| Crystal | Space group | Theory | Result |
|---|---|---|---|
| aluminum sulfide (AlS) | P6₃/mmc, hexagonal | hybrid DFT (HSE06) | cell volume V 194.7 Å³; number of formula units Z 4; volume per atom 24.34 Å³ |
| A15 Nb₃Pt | - | DFT (PBEsol) | unit cell volume (8 atoms) 134.8 Å³ |
| Rb2KTlCl4 | P2/m | N12 | cell volume (8 atoms) 273.6 Å³; volume per atom 34.20 Å³ |
| wurtzite GaAs | P63mc | PET-OMAD-S (machine-learned potential) | unit cell volume 90.84 Å³; number of formula units Z 2 |
| titanium tungsten carbide (TiWC) | P3m1, trigonal | DFT (r2SCAN) | unit cell volume (Z = 1) 37.59 Å³; volume per atom 12.53 Å³ |
| Sb2S3 | P21/m | r2SCAN+rVV10 | unit cell volume 517.2 Å³; number of atoms in the cell 20 |
| silver barium tin sulfide (Ag₂BaSnS₄) | I222, orthorhombic | DFT (PBE) | volume of the unit cell (Z = 2) 418.1 Å³ |
| Al₄AsP₃ | P4̄3m, cubic | DFT (r2SCAN) | cell volume 169.0 Å³; number of formula units Z 1 |
| Al₂F₂K₂O₃ | C2/m, monoclinic | DFT (r2SCAN) | volume of the unit cell (Z = 4) 557.6 Å³ |
| cobalt germanide (Co₃Ge₂) | P6̄m2, hexagonal | DFT (PBEsol) | cell volume 62.71 Å³; number of formula units Z 1 |
| titanium tungsten oxide (Ti₅WO₁₃) | P2/m, monoclinic | DFT (r2SCAN) | volume of the unit cell 467.0 Å³; number of formula units Z 2 |
| TiGe | Pnma | MACE-MPA-0 (machine-learned potential) | volume of the unit cell 128.2 Å³; number of formula units Z 4; volume per atom 16.03 Å³ |
| magnesium lead fluoride (MgPbF₆) | R3̄, rhombohedral | PET-OMat-S (machine-learned potential) | unit-cell volume (hexagonal axes, 24 atoms) 365.7 Å³ |
| nickel platinum oxide (Ni₅Pt₃O₁₂) | P1, triclinic | DFT (r2SCAN) | volume of the conventional unit cell (20 atoms) 194.8 Å³ |
| zirconium carbide (Zr₂C) | P3̄m1, trigonal | PET-MAD-S 1.6 (machine-learned potential) | volume of the conventional unit cell 53.62 Å³; number of atoms in the cell 3 |
| PtS₂Se₂Ti | P3̄m1, trigonal | HSE06+D3(BJ) | unit cell volume (Z = 1) 116.2 Å³; volume per atom 19.36 Å³ |
| Mn-Pd-Pt-Zn compound MnPd₂Pt₂Zn₃ | Pmmm, orthorhombic | PET-OMat-S (machine-learned potential) | unit cell volume (8 atoms) 117.4 Å³ |
| Au2AlInO4 | R-3m | PET-OMat-S (machine-learned potential) | cell volume (hexagonal axes) 319.3 Å³; number of formula units Z 3; volume per atom 13.30 Å³ |
| magnesium silver tin selenide (MgAg₂SnSe₄) | P4̄2m, tetragonal | DFT (r2SCAN) | unit cell volume (8 atoms) 219.1 Å³ |
| tantalum germanide (Ta₂Ge) | I4/mcm, tetragonal | DFT-LDA | cell volume V (12 atoms) 194.0 Å³ |
| ordered Hg₀.₅Cd₀.₅Se | R3m, rhombohedral | DFT (PBEsol) | volume of the unit cell (hexagonal axes, 12 atoms) 343.5 Å³ |
| Cs2PtH6 | Fm-3m | DFT (r2SCAN) | conventional cell volume 723.6 Å³; number of formula units Z 4 |
| nickel hafnium germanide (Ni₂HfGe₂) | I4/mmm, tetragonal | SCAN | conventional cell volume (10 atoms) 142.1 Å³ |
| Pd-Cu-Ag compound Pd₂Cu₂Ag₃ | Cm, monoclinic | EAM (force field) | volume of the unit cell 210.4 Å³; number of atoms in the cell 14 |
| LiIrTe2 | P-3m1 | r2SCAN+SOC | cell volume 88.39 Å³; number of atoms in the cell 4 |
| calcium gold gallium oxide (Ca₂AuGaO₄) | P4/mmm, tetragonal | DFT (PBE) | unit cell volume (8 atoms) 109.9 Å³ |
| CrVO4-type InO₄P | - | hybrid DFT (HSE06) | unit-cell volume 294.2 Å³; number of formula units Z 4 |
| ordered TiTe₀.₇₅Se₀.₂₅ | C2, monoclinic | PET-OMat-S (machine-learned potential) | volume of the conventional unit cell (16 atoms) 326.8 Å³ |
| strontium oxide (SrO₂) | P4₂/mnm, tetragonal | DFT (PBEsol) | unit cell volume (6 atoms) 89.35 Å³ |
| barium magnesium calcium selenide (Ba₂MgCaSe₄) | P2/m, monoclinic | DFT (PBEsol) | volume of the conventional unit cell (Z = 1) 228.5 Å³ |
| Zr-Ni-Cu-Al compound ZrNiCuAl | P3̄m1, trigonal | hybrid DFT (HSE06) | volume of the conventional unit cell (8 atoms) 119.5 Å³; volume per atom 14.94 Å³ |
| FeNi4Al3 | Im-3m | DFT (r2SCAN) | conventional cell volume (Z = 2) 186.6 Å³ |